DFT (r2SCAN) run on Pt7AlGe2 [No. 139] finished: lattice parameter a = 3.981 Å, cell length c = 20.03 Å, mass per unit volume = 16.09 g/cm3, mean NN distance = 2.567 Å
r²SCAN+rVV10 run on La3BiS6 [No. 148] finished: occupation n_5d per La atom = 1.7, occupation n_4f per La atom = 0.2, centroid of the occupied La 4f PDOS (E_VBM = 0) = -1.35 eV, occupation n_6s per Bi atom = 2.0, centroid of the occupied Bi 6s PDOS (E_VBM = 0) = -9.58 eV, occupation n_6p per Bi atom = 2.1
DFT-PBEsol run on Al4N3P [No. 156] finished: lowest zone-centre optic mode frequency (negative when imaginary) = 98.43 cm-1
DFT (r2SCAN) run on Ti4Pd5Ag [No. 123] finished: V_zz(Ag) = -0.65 ×10²¹ V/m², EFG asymmetry (Ag) = 0.00
DFT (r2SCAN) run on non-crystalline Al2O3-SiO2 (47.3 mol% SiO2, balance Al2O3) (remark: a learned potential made the glass) finished: DC dielectric constant = 7.796
r²SCAN+rVV10 run on Cs2MnSe2 [No. 72] finished: largest sphere-integrated spin magnetisation = 4.21 Bohr magnetons
DFT (r2SCAN) run on BaTa4O6 [P4/mmm], neutral O vacancy, site 1c at 0.5 0.5 0, O-rich finished: defect formation energy (no ionic relaxation) = 5.96 eV, change in net magnetic moment = 0.0 Bohr magnetons
r²SCAN+rVV10 with HSE06 band edges run on P6222 NbGe2(0001) on P6322 BaAl2O4(0001) (remark: this method failed a lab check: a barrier's change between two metals on one substrate) finished: φ_Bn = 2.15 eV, φ_Bp = 3.48 eV